DFT results

[r2SCAN+rVV10] orthorhombic Ba2 K1 O1 Sb1 [No. 63]: unit-cell volume (Z = 4) = 613.8 Å³